Calculated properties

When RbNbOCl4 (C2) is calculated with r2SCAN with spin–orbit coupling, the spin splitting of the valence band is 8 meV and the CB spin splitting is 0.00 meV.

We ran r2SCAN+rVV10 on AgBi2Se3Cl (P21/m) and found that its r.m.s. amplitude of vibration of selenium parallel to the a axis at 298 K is 0.114 Å, its rms displacement u_rms of Se along [010] at T = 298 K is 0.104 Å, its r.m.s. amplitude of thermal vibration of Se along the c-axis at T = 298 K is 0.108 Å, its r.m.s. amplitude of vibration of chlorine parallel to the a axis at 298 K is 0.141 Å, its rms displacement u_rms of Cl along [010] at T = 298 K is 0.133 Å and its r.m.s. amplitude of thermal vibration of Cl along the c-axis at T = 298 K is 0.139 Å.